Computed values

alpha-quartz SiO2 (P3221), Ge on Si's site next to Hf on Si's site; HSE06; binding energy for Ge_Si⁰ + Hf_Si⁰ ⇌ (Ge_Si–Hf_Si)⁰ (> 0 is attractive) -0.06 eV
4H-SiC, complex of substitutional titanium on the silicon site and an interstitial fluorine atom; HSE06; binding energy for Ti_Si⁰ + F_i⁺ ⇌ (Ti_Si–F_i)⁺ (> 0 is attractive) 1.29 eV; binding energy for Ti_Si⁰ + F_i⁻ ⇌ (Ti_Si–F_i)⁻ (> 0 is attractive) 0.66 eV
ordered Hf0.5Zr0.5O2 (#7), complex of substitutional tantalum on the hafnium site and substitutional yttrium on the zirconium site, an ordered alloy; HSE06; binding energy for Ta_Hf⁺ + Y_Zr⁰ ⇌ (Ta_Hf–Y_Zr)⁺ (> 0 is attractive) 0.14 eV; binding energy for Ta_Hf⁺ + Y_Zr⁻ ⇌ (Ta_Hf–Y_Zr)⁰ (> 0 is attractive) 0.26 eV; binding energy for Ta_Hf⁰ + Y_Zr⁻ ⇌ (Ta_Hf–Y_Zr)⁻ (> 0 is attractive) 0.13 eV
alpha-quartz GeO2 (P3121), Si on Ge's site next to Y on Ge's site; PBE0 (remark: Si_Ge–Y_Ge can rearrange into a lower defect; the host may rearrange around Si_Ge–Y_Ge(+2); Y_Ge can rearrange into a lower defect; the host may rearrange around Y_Ge(+2); a lower state of Y_Ge(+2) may be missing); binding energy for Si_Ge⁰ + Y_Ge²⁺ ⇌ (Si_Ge–Y_Ge)²⁺ (> 0 is attractive) 0.05 eV